Simulation summary

r2SCAN with HSE06 band edges run on SrTiN2 (space group P4/nmm), Sr vacancy, in the growth that favours it most (remark: further charges may be stable) finished: formation energy (charge +1, Fermi level at VBM) = 4.93 eV, formation energy (charge -2, Fermi level at VBM) = 5.63 eV
HSE06 with spin–orbit coupling run on hexagonal KHgSb (space group #194) finished: 300 K thermoelectric power (TEP) without doping = -259 uV/K, 600 K thermoelectric power (TEP) without doping = -157 uV/K, 900 K thermoelectric power (TEP) without doping = -128 uV/K
r2SCAN+rVV10 run on V2GaC(0001)/GeAsSe(001) junction (remark: this method failed a lab check: work of separation) finished: work of separation per unit area = 2.34 J/m^2
GGA-PBEsol run on tetragonal ZrTiCoSi2 (space group #119) finished: volume per atom = 15.0 Å^3/atom